Tutton salt Tl$_{2}$Co(SeO$_{4}$)$_{2}$·6H$_{2}$O by r²SCAN+U → field gradient Vzz (Tl) -3.47 ×10²¹ V/m², field gradient's asymmetry (Tl) 0.86, field gradient Vzz (Co) 10.5 ×10²¹ V/m², field gradient's asymmetry (Co) 0.32, quadrupole coupling size (Co) 107 MHz, highest NQR line (Co) 22.6 MHz
ZrTi3C2 (P-3m1) by r2SCAN → field gradient Vzz (Zr) -0.84 ×10²¹ V/m², field gradient's asymmetry (Zr) 0.00, quadrupole coupling size (Zr) 3.56 MHz, highest NQR line (Zr) 1.07 MHz, field gradient Vzz (Ti) 1.75 ×10²¹ V/m², field gradient's asymmetry (Ti) 0.49
In$_{4}$Ca$_{9}$H (I4/m) by r2SCAN → field gradient Vzz (In) -10.2 ×10²¹ V/m², field gradient's asymmetry (In) 0.89, quadrupole coupling size (In) 190 MHz, highest NQR line (In) 29.5 MHz, field gradient Vzz (H) -0.04 ×10²¹ V/m², field gradient's asymmetry (H) 0.00
AuCu$_{2}$RbS$_{2}$ (C2/m) by r²SCAN+rVV10 → field gradient Vzz (Rb) 2.45 ×10²¹ V/m², field gradient's asymmetry (Rb) 0.17, quadrupole coupling size (Rb) 7.91 MHz, highest NQR line (Rb) 3.98 MHz, field gradient Vzz (Cu) -7.88 ×10²¹ V/m², field gradient's asymmetry (Cu) 0.18